First-principles data

formula & symmetry & functional & occupied Ba p-band center [eV] \\
\hline
rhombohedral barium hexafluorogermanate & R$\bar{3}$m & r²SCAN & -8.50 \\
BaSrF4 & P4/mmm & r²SCAN & -8.08 \\